Computed values

Formula & Space group & Functional & Result \\
\hline
CsZn4Sb2As & P4/mmm & MS0 & conventional cell volume (8 atoms) 211.8 Å³ \\
Zr3Mg & Pm-3n & LDA & conventional cell volume (Z = 2) 170.6 Å³ \\
CaMnN & P42/mmc & r2SCAN & conventional cell volume 96.72 Å³; number of atoms in the cell 6 \\
La2Cu2O5 & P42/m & MACE-MPA-0 (machine-learned potential) & conventional cell volume (Z = 2) 249.2 Å³ \\
HfSiCSn & P3m1 & PBEsol & conventional cell volume (12 atoms) 212.3 Å³ \\
MgCdSe2 & P-4m2 & SOGGA & conventional cell volume 107.7 Å³; number of formula units Z 1; volume per atom 26.93 Å³ \\
Hg2STe & R3m & SevenNet-l3i5 (machine-learned potential) & conventional cell volume (hexagonal axes) 1148 Å³; number of formula units Z 9; volume per atom 31.88 Å³ \\
Ba3Er2P4S16 & Pbcn & BLYP & conventional cell volume (100 atoms) 2771 Å³ \\
Zr4Ir7Sn6 & Im-3m & r2SCAN & conventional cell volume (Z = 2) 627.6 Å³; volume per atom 18.46 Å³ \\
Au3BiTe4 & C2/m & HSE06 & conventional cell volume (Z = 2) 443.4 Å³ \\
V2MoAu & P4/nmm & r2SCAN & conventional cell volume 119.4 Å³; number of atoms in the cell 8 \\
LiInSn2 & P42/ncm & r2SCAN & conventional cell volume (Z = 4) 454.7 Å³; volume per atom 28.42 Å³ \\
Zn7Ni8SnO16 & R-3m & r²SCAN+U & conventional cell volume (hexagonal axes) 943.7 Å³; number of formula units Z 3 \\
Na2GaSb & Fm-3m & r2SCAN & conventional cell volume 393.3 Å³; number of formula units Z 4; volume per atom 24.58 Å³ \\
Cu4ZnO3 & P21/c & r2SCAN & conventional cell volume (64 atoms) 796.8 Å³ \\
KY2Ga6 & P6/mmm & PBE & conventional cell volume (Z = 1) 214.9 Å³ \\
IrCu2Al6 & P2/m & PBEsol & conventional cell volume 146.7 Å³; number of atoms in the cell 9; volume per atom 16.30 Å³ \\
SrCa3Se4 & Pm-3m & PBEsol & conventional cell volume 212.7 Å³; number of formula units Z 1 \\
SrPbS3 & R3m & PBEsol & conventional cell volume (hexagonal axes, 15 atoms) 355.4 Å³ \\
rutile NbO2 & P42/mnm & PBEsol & conventional cell volume (6 atoms) 69.51 Å³; volume per atom 11.59 Å³ \\
sodium lanthanum oxide & R-3m & PBEsol & conventional cell volume (hexagonal axes) 193.9 Å³; number of formula units Z 3 \\
GeSb2STe3 & R3m & rev-vdW-DF2 & conventional cell volume (hexagonal axes, 21 atoms) 606.5 Å³; volume per atom 28.88 Å³ \\
CsCaCuSe2 & Cmme & HSE06 & conventional cell volume 691.8 Å³; number of formula units Z 4; volume per atom 34.59 Å³ \\
AgAu2Sn3Sb3 & R3m & r2SCAN & conventional cell volume (hexagonal axes) 679.3 Å³; number of atoms in the cell 27 \\